DFT results

double perovskite Ba<sub>2</sub>ZnUO<sub>6</sub>, (110) facet / the study of adsorption in HSE06+D4 (starting from r²SCAN's structures) / hydrogen adsorption energy E<sub>ads</sub> at the HSE06-D4 level: -0.88 eV
Zr<sub>5</sub>Se<sub>2</sub>S<sub>4</sub> (C2/m, No. 12), (10-1) facet / the study of adsorption in HSE06+D4 (starting from r²SCAN's structures) / hydrogen adsorption energy E<sub>ads</sub> at the HSE06-D4 level: -0.07 eV / nitrogen adsorption energy E<sub>ads</sub> at the HSE06-D4 level: 0.24 eV / HSE06-D4 adsorption energy of H relative to that of N: -0.31 eV
LiAgGa<sub>2</sub>O<sub>4</sub> (Pc, No. 7), (010) facet, slab: large / the study of adsorption in HSE06+D4 (starting from r²SCAN's structures) (remark: at this coverage) / hydrogen adsorption energy E<sub>ads</sub> at the HSE06-D4 level: -0.35 eV